SrFeSiO2 (P4/mmm, no. 123)
functional: PET-OMat-S (machine-learned potential)
volume of the conventional unit cell (5 atoms): 80.24 Å³

Hf2PtSi2 (P4/mbm, no. 127)
functional: r2SCAN
volume of the conventional unit cell: 163.3 Å³
number of atoms in the cell: 10
volume per atom: 16.33 Å³

L11 PtCu (R-3m, no. 166)
functional: PW91
volume of the conventional unit cell (hexagonal axes, 6 atoms): 84.25 Å³

ZrTa2Ge6 (C222)
functional: r2SCAN
volume of the conventional unit cell (Z = 2): 299.0 Å³
volume per atom: 16.61 Å³

CaBiSeS (R3m)
functional: optB86b-vdW
volume of the conventional unit cell (hexagonal axes, Z = 3): 312.7 Å³

Pb2SnTiO6 (P4/mmm, no. 123)
functional: PET-MAD-S 1.6 (machine-learned potential)
volume of the conventional unit cell (10 atoms): 129.0 Å³
volume per atom: 12.90 Å³

B11 TiAg
functional: LDA
volume of the conventional unit cell (4 atoms): 64.26 Å³

ScMoB2 (Amm2, no. 38)
functional: PBEsol
volume of the conventional unit cell: 89.28 Å³
number of formula units Z: 2

AuZn2Ag (P4/mmm)
functional: TM
volume of the conventional unit cell (4 atoms): 60.84 Å³

Ta3W5 (Im-3m)
functional: HSE06
volume of the conventional unit cell (Z = 2): 263.4 Å³

Sc3Ti3FeSb2 (P-62m, no. 189)
functional: TPSS
volume of the conventional unit cell: 177.5 Å³
number of atoms in the cell: 9

Ca3SnSi2O9 (P21/c, no. 14)
functional: HSE06
volume of the conventional unit cell (Z = 4): 772.2 Å³
volume per atom: 12.87 Å³